alpha-Mg3Bi2 (P-3m1); PET-OMat-S+D3(BJ) (machine-learned potential); unit cell volume: 136.2 Å³; number of formula units Z: 1
orthorhombic TaW3Pt2 (Cmmm); optPBE-vdW; unit cell volume (Z = 2): 195.4 Å³
hexagonal HfTa2B6 (P6/mmm); GGA-PBE; unit cell volume: 85.05 Å³; number of atoms in the cell: 9
orthorhombic Sr2Ba3CaN2Sb2 (Fmmm); vdW-DF2; unit cell volume: 1278 Å³; number of formula units Z: 4
CsKH2I4 (I422); GGA-PBEsol; unit cell volume: 601.8 Å³; number of formula units Z: 2; volume per atom: 37.61 Å³
trigonal HfW2O8 (P-3m1); PET-OMat-S+D3(BJ) (machine-learned potential); unit cell volume (11 atoms): 187.0 Å³; volume per atom: 17.00 Å³
Fe4AlGaB4 (C2/m); GGA-PBEsol (remark: doubtful: it relaxed to a cell whose proportions differ from the given one's by over 8%); unit cell volume: 178.3 Å³; number of atoms in the cell: 20
tetragonal Ba3Zn2 (P4/mbm); r²SCAN; unit cell volume (Z = 2): 400.7 Å³